Computed values

Al₃Ni(010) surface (#12), thickness t = 8.3 Å / GGA-PBEsol / surface energy: 1.31 J m⁻²
CaZn2P2 (P-3m1), (11-20) surface, 6.0 Å film / PET-OMAD-S (machine-learned potential) / surface energy: 0.89 J m⁻²
anatase-type ZrO2 (I41/amd), (100) surface, 10.1 Å film / rigid-ion Morse (force field) / surface energy: 2.06 J m⁻² [experimental value: ZrO2 (amorphous): mean surface energy = 0.7 J/m² (surface enthalpy, derived from experimental data)]
Be₂HgCdS₄(112̄0) surface (#156), thickness t = 5.6 Å / PET-MAD-S 1.6 (machine-learned potential) / surface energy: 0.23 J m⁻²
zincblende CuCl(110) surface (#216), thickness t = 7.5 Å / GGA-PBEsol / surface energy: 0.04 J m⁻²
Ni₃As₂Se₂(0001) surface (#164), without spin polarization / r²SCAN / surface energy: 0.09 J m⁻²
Al₂GaAs₃(112̄0) surface (#156), thickness t = 6.0 Å / DFT-LDA (remark: doubtful: it includes the strain energy of another functional's geometry) / surface energy: 0.95 J m⁻²
Cu₂LaP₂(103) surface (#139) / r²SCAN+rVV10 / surface energy: 0.91 J m⁻²
TiW₂ZrC₄(010) surface (#12), thickness t = 7.8 Å / GGA-PBE / surface energy: 2.91 J m⁻²
ZnIr₂B₂(101) surface (#139) / GGA-PBE / surface energy: 1.91 J m⁻²
Ga₃As₂Sb(100) surface (#119), thickness t = 10.3 Å / MACE-MPA-0 (machine-learned potential) / surface energy: 0.50 J m⁻²
Cu₂Ni(010) surface (#71), thickness t = 5.4 Å / GGA-PBEsol (remark: doubtful: it includes the strain energy of another functional's geometry) / surface energy: 2.46 J m⁻²
Re₂VTi(210) surface (#225) / r²SCAN+rVV10 / surface energy: 3.90 J m⁻²
PdBi(101̄0) surface (#194), thickness t = 11.2 Å / PW91 (remark: doubtful: it includes the strain energy of another functional's geometry) / surface energy: 0.66 J m⁻²
Ac₃Ba(110) surface (#221) / GGA-PBE / surface energy: 0.57 J m⁻²
TaTc (Pm-3m), (100) surface / r²SCAN+rVV10 / surface energy: 3.77 J m⁻²
Rb₄PCl(100) surface (#31), thickness t = 5.3 Å / GGA-PBEsol / surface energy: 0.12 J m⁻²
ZnSnSi₂O₆(001) surface (#15), thickness t = 5.1 Å / r²SCAN / surface energy: 0.69 J m⁻²
NiRuGe₂(010) surface (#31), thickness t = 16.8 Å / MS2 (remark: doubtful: it includes the strain energy of another functional's geometry) / surface energy: 2.60 J m⁻²
ThPt (Pm-3m), (221) surface / GGA-PBE (remark: perhaps lowered by a distortion) / surface energy: 0.97 J m⁻²
Rh₂Al₂ZnO₇(010) surface (#2) / r²SCAN / surface energy: 1.38 J m⁻²
AlGaIn₃Sb₅(112̄0) surface (#160), thickness t = 6.8 Å / r²SCAN / surface energy: 0.50 J m⁻²
RhBaSi(001) surface (#129) / r²SCAN+rVV10 / surface energy: 0.32 J m⁻²
RbLiIr4B4 (P4/mmm), (001) surface, another cut / GGA-PBE / surface energy: 0.66 J m⁻²
chalcopyrite AlCuTe₂(110) surface, thickness t = 4.2 Å / GGA-PBEsol / surface energy: 0.36 J m⁻²
SrAlGeH (P3m1), (01-12) surface / r²SCAN+rVV10 (remark: may be polar) / surface energy: 1.08 J m⁻²
Cu₄SrAs₂(101̄0) surface (#166), thickness t = 6.1 Å / DFT-LDA (remark: doubtful: it includes the strain energy of another functional's geometry) / surface energy: 1.35 J m⁻²
B2 KCl (Pm-3m), (110) surface, 13.6 Å film / GGA-PBEsol (remark: doubtful: it includes the strain energy of another functional's geometry) / surface energy: 0.22 J m⁻² [experimental value: KCl (Fm-3m): surface energy = 0.11 J/m² (298 K)]
alpha-Zr (P63/mmc), (0001) surface, 7.7 Å film / RPBE / surface energy: 1.51 J m⁻² [experimental value: Zr (α (hcp), P63/mmc): mean surface energy = 1.9 J/m²]
InGa₂P₂As(010) surface (#44), thickness t = 6.0 Å / PET-OMAD-S (machine-learned potential) / surface energy: 0.84 J m⁻²
Cd₄PbSe₅(100) surface (#44), thickness t = 6.6 Å / GGA-PBE / surface energy: 0.24 J m⁻²
ScBaO₂I(100) surface (#63), thickness t = 9.1 Å / GGA-PBEsol / surface energy: 1.15 J m⁻²